Simulation summary

crystal, space group, theory, density of states N(E) averaged over approximately EF ± 0.2 eV [states/eV per atom]
Na₂CdSbH, "P4/mmm, no. 123", r²SCAN, 0.141